Calculations on NiSiO3 [C2/c, monoclinic] with DFT (HSE06) yield a HSE06 generalized Kohn–Sham gap underlying the G₀W₀ calculation of 4.88 eV.